ordered Mg0.25Zn0.75O (space group Pmn21), magnesium vacancy defect (v_Mg) / r2SCAN with HSE06 band edges (remark: further charges may be stable) / N_unpaired (q = +2) 2 / N_unpaired (q = -1) 1 / N_unpaired (q = -2) 0.00
Rb2S2 (space group P-62m), phosphorus-on-sulfur substitution (P_S), site 4h at 1/3 2/3 0.18 / r2SCAN+rVV10 with HSE06 band edges / N_unpaired (q = 0) 1 / N_unpaired (q = -1) 0.00
PtS (space group P42/m), sulfur self-interstitial (S_i) / r2SCAN with HSE06 band edges / N_unpaired (q = +3) 1 / N_unpaired (q = +2) 0.00 / N_unpaired (q = +1) 1 / N_unpaired (q = 0) 0.00
ordered MgSn0.5Si0.5P2 (space group I-4), aluminum-on-silicon substitution (Al_Si) / r2SCAN with HSE06 band edges (remark: further charges may be stable) / N_unpaired (q = 0) 1 / N_unpaired (q = -1) 0.00
columbite MgNb2O6, niobium self-interstitial (Nb_i) / r2SCAN with HSE06 band edges / N_unpaired (q = -1) 0.00
RbLaW2O8 (space group C2/m), W vacancy, site 4i at 0.3 0 0.07 / r2SCAN with HSE06 band edges / N_unpaired (q = +3) 1 / N_unpaired (q = +1) 3 / N_unpaired (q = 0) 0.00 / N_unpaired (q = -1) 1 / N_unpaired (q = -3) 1
NaS2 (space group I-42d), chlorine-on-sulfur substitution (Cl_S), site 16e at 0.03 0.25 0.3 / r2SCAN with HSE06 band edges (remark: further charges may be stable) / N_unpaired (q = 0) 1 / N_unpaired (q = -1) 0.00
BaCaMgSbP (space group Cmc21), oxygen-on-antimony substitution (O_Sb) / r2SCAN+rVV10 with HSE06 band edges / N_unpaired (q = +1) 0.00 / N_unpaired (q = 0) 1
BiMgVO5 (space group P21/c), molybdenum-on-vanadium substitution (Mo_V) / r2SCAN with HSE06 band edges (remark: further charges may be stable) / N_unpaired (q = +1) 0.00 / N_unpaired (q = 0) 1
BaSi2O5 (space group C2/c), carbon-on-oxygen substitution (C_O), site 8f at 0.24 0.44 0.78 / r2SCAN with HSE06 band edges / N_unpaired (q = +2) 0.00 / N_unpaired (q = +1) 1 / N_unpaired (q = 0) 2 / N_unpaired (q = -1) 1 / N_unpaired (q = -2) 0.00
Ba4TiSb4 (space group P42/nmc), titanium self-interstitial (Ti_i) / r2SCAN+rVV10 with HSE06 band edges / N_unpaired (q = +3) 1 / N_unpaired (q = +2) 2 / N_unpaired (q = +1) 1
Cu3P4S3Br3 (space group Pnma), interstitial H / r2SCAN with HSE06 band edges / N_unpaired (q = +1) 0.00 / N_unpaired (q = 0) 1 / N_unpaired (q = -1) 0.00
alpha-SrCN2, manganese-on-strontium substitution (Mn_Sr) / r2SCAN with HSE06 band edges (remark: further charges may be stable) / N_unpaired (q = +2) 3 / N_unpaired (q = +1) 4 / N_unpaired (q = 0) 5 / N_unpaired (q = -2) 3
Si5O(PO4)6 (space group R-3), Al on Si's site, site 6c at 0 0 0.43 / r2SCAN with HSE06 band edges (remark: further charges may be stable) / N_unpaired (q = 0) 1 / N_unpaired (q = -1) 0.00
Mg2AsN3 (space group Cmc21), Al on Mg's site / r2SCAN with HSE06 band edges / N_unpaired (q = +1) 0.00 / N_unpaired (q = 0) 1 / N_unpaired (q = -1) 0.00
BaCa2MgSi2O8 (space group P-3), calcium vacancy defect (v_Ca) / r2SCAN with HSE06 band edges / N_unpaired (q = +2) 2 / N_unpaired (q = 0) 0.00 / N_unpaired (q = -1) 1 / N_unpaired (q = -2) 0.00
diopside (CaMgSi2O6) (space group C2/c), Ca vacancy / r2SCAN with HSE06 band edges / N_unpaired (q = -1) 1 / N_unpaired (q = -2) 0.00
ordered Hf0.5Ti0.5O2 (space group P-1), cerium-on-hafnium substitution (Ce_Hf) / r2SCAN with HSE06 band edges (remark: further charges may be stable) / N_unpaired (q = +2) 0.00 / N_unpaired (q = 0) 0.00 / N_unpaired (q = -1) 1
MgTa2O6 (space group Pbcn), Al on Mg's site / r2SCAN with HSE06 band edges (remark: further charges may be stable) / N_unpaired (q = +1) 0.00 / N_unpaired (q = 0) 1
Ca2HfZrO6 (space group P21/c), Li on Ca's site / r2SCAN with HSE06 band edges / N_unpaired (q = +2) 1 / N_unpaired (q = +1) 0.00 / N_unpaired (q = 0) 1 / N_unpaired (q = -1) 0.00
perovskite CaHfS3, niobium-on-hafnium substitution (Nb_Hf) / r2SCAN with HSE06 band edges (remark: further charges may be stable) / N_unpaired (q = +1) 0.00 / N_unpaired (q = 0) 1 / N_unpaired (q = -1) 2 / N_unpaired (q = -2) 3
MgZnSeS (space group R3m), Li on Mg's site / r2SCAN with HSE06 band edges (remark: further charges may be stable) / N_unpaired (q = 0) 1 / N_unpaired (q = -1) 0.00
NaErO2 (space group C2/c), magnesium-on-sodium substitution (Mg_Na), site 4e at 0 0.82 0.25 / r2SCAN with HSE06 band edges (remark: further charges may be stable) / N_unpaired (q = +1) 0.00 / N_unpaired (q = 0) 1
CaGa2S4 (space group Fddd), lithium-on-calcium substitution (Li_Ca), site 8b at 0.12 0.12 0.62 / r2SCAN with HSE06 band edges (remark: further charges may be stable) / N_unpaired (q = 0) 1 / N_unpaired (q = -1) 0.00
SrMgP3O2N5 (space group P21/c), lithium-on-magnesium substitution (Li_Mg) / r2SCAN with HSE06 band edges (remark: further charges may be stable) / N_unpaired (q = 0) 1 / N_unpaired (q = -1) 0.00
lithiowodginite (LiTa3O8), tungsten-on-tantalum substitution (W_Ta), site 4e at 0 0.67 0.25 / r2SCAN with HSE06 band edges / N_unpaired (q = +1) 0.00 / N_unpaired (q = 0) 1 / N_unpaired (q = -1) 2 / N_unpaired (q = -2) 3
BaZrO3 (space group R-3c), Ba on Zr's site / r2SCAN with HSE06 band edges / N_unpaired (q = +3) 1 / N_unpaired (q = +2) 0.00 / N_unpaired (q = 0) 0.00 / N_unpaired (q = -2) 0.00
CaTe2O5 (space group P21/c), tellurium vacancy defect (v_Te), site 4e at 0.26 0.68 0.22 / r2SCAN with HSE06 band edges / N_unpaired (q = +3) 1 / N_unpaired (q = +1) 1 / N_unpaired (q = 0) 2 / N_unpaired (q = -1) 1 / N_unpaired (q = -2) 0.00 / N_unpaired (q = -3) 1
YMgAlSe4 (space group Imma), zirconium-on-yttrium substitution (Zr_Y) / r2SCAN+rVV10 with HSE06 band edges / N_unpaired (q = +1) 0.00 / N_unpaired (q = 0) 1
TiSnO4 (space group Cm), titanium vacancy defect (v_Ti), site 2a at 0 0 0 / r2SCAN with HSE06 band edges / N_unpaired (q = +1) 1 / N_unpaired (q = 0) 2 / N_unpaired (q = -1) 1 / N_unpaired (q = -2) 0.00 / N_unpaired (q = -3) 1
CsLiCN2 (space group P2/c), Sr on Cs's site / r2SCAN with HSE06 band edges / N_unpaired (q = +1) 0.00 / N_unpaired (q = 0) 1 / N_unpaired (q = -1) 0.00
sinnerite (Cu6As4S9), iron-on-arsenic substitution (Fe_As), site 1a at 0.87 0.29 0.37 / r2SCAN with HSE06 band edges (remark: further charges may be stable) / N_unpaired (q = -1) 4 / N_unpaired (q = -2) 3